Simulation summary

Task: estimate the DFT (r2SCAN) result for Sc3Ga5 in Pnma.
Answer: electrons per atom (filled shells, Sc 3d) 1.9, band centre from the Fermi level (filled shells, Sc 3d) -1.73 eV, electrons per atom (filled shells, Ga 4s) 1.1, band centre from the Fermi level (filled shells, Ga 4s) -6.41 eV, electrons per atom (filled shells, Ga 4p) 2.3 and band centre from the Fermi level (filled shells, Ga 4p) -3.10 eV

Task: estimate the DFT (r2SCAN) result for Ba3Zn9In2 in Immm.
Answer: electrons per atom (filled shells, In 5p) 3.2 and band centre from the Fermi level (filled shells, In 5p) -2.78 eV

Q: What does r²SCAN+rVV10 give for NaHgAuS2 in Pccm?
A: The electrons per atom (filled shells, Hg 5d) is 10, the band centre from the valence band top (filled shells, Hg 5d) is -6.31 eV, the electrons per atom (filled shells, Au 5d) is 9.5, the band centre from the valence band top (filled shells, Au 5d) is -3.31 eV, the electrons per atom (filled shells, S 3p) is 4.9 and the band centre from the valence band top (filled shells, S 3p) is -2.50 eV.

Q: What does DFT (r2SCAN) give for beta-Ca2SiO4 in P2_1/c?
A: The electrons per atom (filled shells, Si 3p) is 0.9, the band centre from the valence band top (filled shells, Si 3p) is -3.72 eV, the electrons per atom (filled shells, O 2p) is 5.3 and the band centre from the valence band top (filled shells, O 2p) is -2.13 eV.

Task: estimate the DFT (r2SCAN) result for Ca3Ni2As4 in C2/m.
Answer: electrons per atom (filled shells, Ni 3d) 9.0, band centre from the Fermi level (filled shells, Ni 3d) -1.75 eV, electrons per atom (filled shells, As 4s) 1.7, band centre from the Fermi level (filled shells, As 4s) -11.46 eV, electrons per atom (filled shells, As 4p) 4.1 and band centre from the Fermi level (filled shells, As 4p) -3.57 eV

Task: estimate the r²SCAN+rVV10 result for C4H10TeS2Br4 in P1.
Answer: electrons per atom (filled shells, C 2p) 3.4, electrons per atom (filled shells, H 1s) 0.6, band centre from the valence band top (filled shells, H 1s) -5.41 eV, electrons per atom (filled shells, Te 5s) 2.0, band centre from the valence band top (filled shells, Te 5s) -10.96 eV and electrons per atom (filled shells, Te 5p) 2.9

Q: What does DFT (r2SCAN) give for ScIrCuAl in F-43m?
A: The electrons per atom (filled shells, Al 3p) is 2.5 and the band centre from the Fermi level (filled shells, Al 3p) is -3.62 eV.

Task: estimate the DFT (r2SCAN) result for La3RuPt in P2_1/c.
Answer: electrons per atom (filled shells, Pt 5d) 8.9 and band centre from the Fermi level (filled shells, Pt 5d) -3.46 eV

Q: What does DFT (r2SCAN) give for Y4InSnC2 in P-6m2?
A: The electrons per atom (filled shells, Y 4d) is 1.8, the electrons per atom (filled shells, In 5s) is 1.3, the band centre from the Fermi level (filled shells, In 5s) is -4.73 eV, the electrons per atom (filled shells, In 5p) is 2.2, the band centre from the Fermi level (filled shells, In 5p) is -1.28 eV and the electrons per atom (filled shells, Sn 5s) is 1.5.

Task: estimate the DFT (r2SCAN) result for LaCo3P2 in Pmmn.
Answer: electrons per atom (filled shells, La 5d) 2.5, band centre from the Fermi level (filled shells, La 5d) -3.30 eV, electrons per atom (filled shells, La 4f) 0.3, band centre from the Fermi level (filled shells, La 4f) -1.97 eV, electrons per atom (filled shells, Co 3d) 7.9 and band centre from the Fermi level (filled shells, Co 3d) -1.99 eV

Task: estimate the DFT (r2SCAN) result for BaMgIn2Al in I-4m2.
Answer: electrons per atom (filled shells, Ba 5p) 6.0, band centre from the Fermi level (filled shells, Ba 5p) -13.84 eV, electrons per atom (filled shells, In 5s) 1.3, band centre from the Fermi level (filled shells, In 5s) -5.82 eV, electrons per atom (filled shells, In 5p) 2.8 and band centre from the Fermi level (filled shells, In 5p) -2.13 eV

Task: estimate the DFT (r2SCAN) result for LaHfGe3 in P63/mmc.
Answer: electrons per atom (filled shells, Ge 4s) 1.3, band centre from the Fermi level (filled shells, Ge 4s) -8.85 eV, electrons per atom (filled shells, Ge 4p) 2.8 and band centre from the Fermi level (filled shells, Ge 4p) -2.98 eV

Task: estimate the DFT (r2SCAN) result for SrCuAlGe2 in I-4m2.
Answer: electrons per atom (filled shells, Cu 3d) 9.8, band centre from the Fermi level (filled shells, Cu 3d) -3.51 eV, electrons per atom (filled shells, Al 3p) 2.2, band centre from the Fermi level (filled shells, Al 3p) -4.99 eV, electrons per atom (filled shells, Ge 4s) 1.4 and band centre from the Fermi level (filled shells, Ge 4s) -9.34 eV

Q: What does DFT (r2SCAN) give for LaRhPdGa2 in P4/nmm?
A: The electrons per atom (filled shells, La 5d) is 2.0, the band centre from the Fermi level (filled shells, La 5d) is -2.66 eV, the electrons per atom (filled shells, La 4f) is 0.2, the band centre from the Fermi level (filled shells, La 4f) is -1.88 eV, the electrons per atom (filled shells, Rh 4d) is 8.4 and the band centre from the Fermi level (filled shells, Rh 4d) is -2.61 eV.

Q: What does DFT (r2SCAN) give for quadruple perovskite SrCu3Sn4O12?
A: The electrons per atom (filled shells, Cu 3d) is 9.2, the band centre from the valence band top (filled shells, Cu 3d) is -2.00 eV, the electrons per atom (filled shells, Sn 5s) is 0.6, the band centre from the valence band top (filled shells, Sn 5s) is -7.35 eV, the electrons per atom (filled shells, Sn 5p) is 0.9 and the band centre from the valence band top (filled shells, Sn 5p) is -4.75 eV.

Task: estimate the DFT (r2SCAN) result for Na3ZnH5 in I4/mcm.
Answer: electrons per atom (filled shells, Zn 3d) 10, band centre from the valence band top (filled shells, Zn 3d) -5.93 eV, electrons per atom (filled shells, H 1s) 1.6 and band centre from the valence band top (filled shells, H 1s) -2.07 eV

Task: estimate the DFT (r2SCAN) result for LaMgNi in Pmma.
Answer: electrons per atom (filled shells, La 5d) 2.6, band centre from the Fermi level (filled shells, La 5d) -1.83 eV, electrons per atom (filled shells, La 4f) 0.2, band centre from the Fermi level (filled shells, La 4f) -1.34 eV, electrons per atom (filled shells, Ni 3d) 9.0 and band centre from the Fermi level (filled shells, Ni 3d) -1.70 eV

Task: estimate the DFT (r2SCAN) result for Hf2Zn2In in P4/mbm.
Answer: electrons per atom (filled shells, Hf 5d) 3.5, band centre from the Fermi level (filled shells, Hf 5d) -2.14 eV, electrons per atom (filled shells, Zn 3d) 9.9, band centre from the Fermi level (filled shells, Zn 3d) -7.65 eV, electrons per atom (filled shells, In 5s) 1.1 and band centre from the Fermi level (filled shells, In 5s) -6.58 eV

Q: What does DFT (r2SCAN) give for CaPd5P2 in Immm?
A: The electrons per atom (filled shells, Pd 4d) is 9.2, the band centre from the Fermi level (filled shells, Pd 4d) is -3.36 eV, the electrons per atom (filled shells, P 3p) is 3.7 and the band centre from the Fermi level (filled shells, P 3p) is -4.80 eV.

Q: What does r²SCAN+rVV10 give for ordered W0.5Mo0.5Te0.5Se0.5S in P3m1?
A: The electrons per atom (filled shells, Te 5p) is 4.0, the band centre from the Fermi level (filled shells, Te 5p) is -3.62 eV, the electrons per atom (filled shells, Se 4p) is 4.2, the band centre from the Fermi level (filled shells, Se 4p) is -4.14 eV, the electrons per atom (filled shells, S 3p) is 4.3 and the band centre from the Fermi level (filled shells, S 3p) is -4.67 eV.

Task: estimate the r²SCAN+U result for Na2CoGeO4 in Pc.
Answer: electrons per atom (filled shells, Co 3d) 7.2, band centre from the valence band top (filled shells, Co 3d) -2.47 eV, electrons per atom (filled shells, Ge 4s) 0.5, band centre from the valence band top (filled shells, Ge 4s) -7.50 eV, electrons per atom (filled shells, Ge 4p) 1.0 and band centre from the valence band top (filled shells, Ge 4p) -4.56 eV

Q: What does DFT (r2SCAN) give for Ba3MgAu in C2/m?
A: The electrons per atom (filled shells, Ba 5p) is 6.0, the band centre from the Fermi level (filled shells, Ba 5p) is -14.54 eV, the electrons per atom (filled shells, Au 5d) is 9.8 and the band centre from the Fermi level (filled shells, Au 5d) is -4.68 eV.

Q: What does DFT (r2SCAN) give for ordered Mn3Ge0.5Si0.5 in P4/mmm?
A: The electrons per atom (filled shells, Mn 3d) is 5.7, the band centre from the Fermi level (filled shells, Mn 3d) is -2.63 eV, the electrons per atom (filled shells, Ge 4s) is 1.5, the band centre from the Fermi level (filled shells, Ge 4s) is -9.57 eV, the electrons per atom (filled shells, Ge 4p) is 3.4 and the band centre from the Fermi level (filled shells, Ge 4p) is -3.97 eV.

Q: What does DFT (r2SCAN) give for CsEuO2 in P6_3/mmc?
A: The electrons per atom (filled shells, O 2p) is 5.0 and the band centre from the valence band top (filled shells, O 2p) is -2.13 eV.